| Formula | Symmetry | Theory | Calculated bandgap energy [eV] |
|---|---|---|---|
| KNa11Rh6F36 | P321, no. 150 | HSE06 | 2.4 |